Calculated properties

Calculations on an In<sub>0.4375</sub>Ga<sub>0.5625</sub>As/In<sub>0.75</sub>Ga<sub>0.25</sub>P heterostructure grown on InP(001) with HSE06+SOC yield an electron barrier from the first layer into the second of 0.343 eV, a hole barrier from the first layer into the second of 0.367 eV, a calculated first layer's gap of 0.627 eV and a calculated second layer's gap of 1.337 eV.